DFT results

Experiment gives Al0.5In0.5Sb (alloy, F-43m) a hole mobility of 80 cm²/(V s) (298 K). Experiment gives In0.5Al0.5Sb (alloy, F-43m) a hole mobility of 80 cm²/(V s) (298 K, p-type). At the PBEsol on HSE06 bands + SOC level, InAlSb2 (space group R3m) (remark: doubtful) shows an orientation-averaged mobility of holes at 300 K of 869.0 cm² V⁻¹ s⁻¹, a basal-plane hole mobility at 300 K of 1161 cm² V⁻¹ s⁻¹ and an out-of-plane (c-axis) hole mobility at 300 K of 285.1 cm² V⁻¹ s⁻¹.